Calculations on SrPd2Si (Cmcm) with r²SCAN yield a formation energy per atom of -0.8 eV/atom.

With r²SCAN, we obtain for SrZn4Si3 (P4/mmm) a formation energy per atom of -0.2 eV/atom.

Calculations on Cs2BiCu3F12 (R-3m) with r²SCAN yield a formation energy per atom of -2.3 eV/atom.

Calculations on RbHg2NpBr8 (P-1) with r²SCAN+rVV10 yield a formation energy per atom of -1.2 eV/atom.

With HSE06, we obtain for Ba2BiInS5 (Cmc21) a formation energy per atom of -1.4 eV/atom.

Calculations on RuPt2Au (R-3m) with PBEsol yield a formation energy per atom of 0.1 eV/atom.

Calculations on Cu2Cr3AsS8 (R-3m) with r²SCAN yield a formation energy per atom of -0.7 eV/atom.

Calculations on Sc3SeS2 (C2/m) with r²SCAN+rVV10 yield a formation energy per atom of -2.0 eV/atom.

Calculations on Ca2ZnO2I2 (C2/m) with PBEsol yield a formation energy per atom of -2.1 eV/atom.

Calculations on rubidium hexafluorogermanate (P42/mnm) with r²SCAN yield a formation energy per atom of -2.9 eV/atom.

With TM, we obtain for InAlMo2O8 (P-3m1) a formation energy per atom of -2.0 eV/atom.

With LDA, we obtain for FeIr3 (I4/mmm) (remark: doubtful: it includes the strain energy of another functional's geometry) a formation energy per atom of 0.0 eV/atom.